Computed values

TiLi2Al [Fm-3m]
functional: PET-OMat-S (machine-learned potential)
unit-cell volume: 238.0 Å³
number of formula units Z: 4
volume per atom: 14.88 Å³

cadmium metastannate [R3c]
functional: B1WC
volume of the conventional unit cell (hexagonal axes, Z = 6): 366.8 Å³
volume per atom: 12.23 Å³

CsCrF3 [I4/mcm]
functional: r²SCAN
unit cell volume (20 atoms): 337.8 Å³
volume per atom: 16.89 Å³

Eu6IO12 [R-3]
functional: r²SCAN
unit cell volume (hexagonal axes, 57 atoms): 837.9 Å³
volume per atom: 14.70 Å³

HfMoSn [I4/mmm]
functional: rev-vdW-DF2
conventional cell volume (Z = 4): 254.2 Å³

Cs2SiSb2 [Ibam]
functional: r²SCANh
volume of the unit cell: 868.0 Å³
number of atoms in the cell: 20
volume per atom: 43.40 Å³

PdTl6 [P4/mmm]
functional: SOGGA
unit-cell volume (Z = 1): 182.9 Å³

WHfS4 [P-6m2]
functional: rev-vdW-DF2
unit cell volume (Z = 1): 118.6 Å³

Rb2LiPS4 [C2/c]
functional: r²SCAN
unit cell volume (Z = 4): 893.1 Å³
volume per atom: 27.91 Å³

manganese metastannate [R3c]
functional: r²SCAN
unit-cell volume (hexagonal axes, Z = 6): 351.9 Å³

Zr2Co3Ni [R-3m]
functional: BEEF-vdW
cell volume (hexagonal axes, 18 atoms): 249.7 Å³

Ba24Bi15SbO64 [R3m]
functional: r²SCAN
cell volume V (hexagonal axes): 5775 Å³
number of atoms in the cell: 312
volume per atom: 18.51 Å³

CaPdPtGe2 [P4/nmm]
functional: PET-MAD-S 1.6 (machine-learned potential)
cell volume: 189.5 Å³
number of formula units Z: 2

CuZn [R-3m]
functional: PBEsol
unit cell volume (hexagonal axes): 74.13 Å³
number of formula units Z: 3

NaLiMnTe2 [P3m1]
functional: r²SCAN+rVV10
cell volume V (Z = 1): 133.1 Å³
volume per atom: 26.62 Å³

LiSrSF [P4/nmm]
functional: r²SCAN
unit cell volume (8 atoms): 140.0 Å³
volume per atom: 17.50 Å³

copper [Fm-3m]
functional: revTPSS
unit cell volume: 44.82 Å³
number of atoms in the cell: 4
volume per atom: 11.20 Å³

LiMnO2 [R-3m]
functional: PBE
volume of the conventional unit cell (hexagonal axes): 100.8 Å³
number of atoms in the cell: 12

In2AlBSb4 [Amm2]
functional: r²SCAN
cell volume V: 466.3 Å³
number of formula units Z: 2

zinc silicon nitride [R3m]
functional: PET-MAD-S 1.6+D3(BJ) (machine-learned potential)
unit cell volume (hexagonal axes): 123.8 Å³
number of formula units Z: 3

Pb3CGe2 [I-4m2]
functional: HSE06
cell volume V: 322.9 Å³
number of atoms in the cell: 12

In2WO6 [P-31m]
functional: r²SCAN
unit cell volume: 106.4 Å³
number of formula units Z: 1

SnS2 [P63/mmc]
functional: PBE+D3(BJ)
volume of the unit cell (6 atoms): 132.6 Å³

LaYMg6 [P4/mmm]
functional: r²SCAN
unit cell volume: 203.5 Å³
number of atoms in the cell: 8
volume per atom: 25.44 Å³

HfNb2Zr3C3N3 [P31m]
functional: SevenNet-l3i5 (machine-learned potential)
conventional cell volume (12 atoms): 145.7 Å³
volume per atom: 12.14 Å³

Ca2Ag4Sn3Ge [Amm2]
functional: r²SCAN
unit cell volume: 470.5 Å³
number of atoms in the cell: 20

HfAs2 [P4/nmm]
functional: SevenNet-l3i5 (machine-learned potential)
cell volume V (Z = 2): 113.9 Å³
volume per atom: 18.99 Å³

LiCrGe2O6 [C2/c]
functional: HSE06
volume of the conventional unit cell: 446.5 Å³
number of formula units Z: 4

TaCu5Au4 [C2/m]
functional: EAM (force field)
volume of the conventional unit cell (20 atoms): 287.5 Å³
volume per atom: 14.38 Å³

zinc germanium nitride [R3m]
functional: LDA
unit cell volume (hexagonal axes): 135.9 Å³
number of atoms in the cell: 12

neodymium tritelluride [Cmcm]
functional: r²SCAN+rVV10
cell volume V (16 atoms): 504.0 Å³
volume per atom: 31.50 Å³

2H-zinc sulfide
functional: LDA
unit-cell volume (4 atoms): 73.86 Å³